At the r²SCAN+U level, UAgNa2Cl8 (P2/m) shows an average volume per atom of 28.5 A^3/atom.
At the GGA-PBEsol level, AuGeTe4 (C2/m) (-2.4% biaxial strain in the (010) plane) shows an average volume per atom of 25.4 A^3/atom.
At the r²SCAN level, VMnInF6 (P312) shows an average volume per atom of 16.5 A^3/atom.
At the HSE level, Al6BAs7 (R3m) shows an average volume per atom of 21.7 A^3/atom.
According to r²SCAN, Lu2LiNaF8 (Cmcm) has an average volume per atom of 12.1 A^3/atom.
According to r²SCAN, GaInMo2O8 (Imm2) has an average volume per atom of 11.3 A^3/atom.
At the GGA-PBEsol level, IrPbRbH6 (P3m1) shows an average volume per atom of 13.9 A^3/atom.
At the r²SCAN level, AlCu2Sc (Fm-3m) shows an average volume per atom of 14.6 A^3/atom.
According to LDA, Cd2Si2P3As (C2) has an average volume per atom of 21.2 A^3/atom.
According to r²SCAN, Fe2La2Si2C (C2/m) has an average volume per atom of 18.3 A^3/atom.
According to GGA-PBEsol, Ni2ZnCa2 (C2/m) has an average volume per atom of 18.4 A^3/atom.
At the r²SCAN level, Zn2HgMgS4 (I-4) shows an average volume per atom of 21.8 A^3/atom.
At the r²SCAN level, CaLa4Pb2GeBi (C2/m) shows an average volume per atom of 32.9 A^3/atom.
According to MACE-MPA-0 (machine-learned potential), Au2ScO4 (I41/a) has an average volume per atom of 12.2 A^3/atom.
At the GGA-PBEsol level, AlInB2Sb4 (Pmm2) shows an average volume per atom of 24.2 A^3/atom.
At the GGA-PBEsol level, Ra2SeF2 (I4/mmm) shows an average volume per atom of 25.6 A^3/atom.